Crystal & Symmetry & Functional & Result \\
\hline
VMn₂Ru & F-43m & r²SCAN & σ_abs/V for a small spherical nanoparticle in water at λ = 400–700 nm 11 μm²/μm³; σ_abs/V for a small spherical nanoparticle in water at λ = 700–1350 nm 5.1 μm²/μm³ \\
CaMg5Sb4 & P-3m1 & r²SCAN & heat of formation -0.68 eV atom⁻¹ \\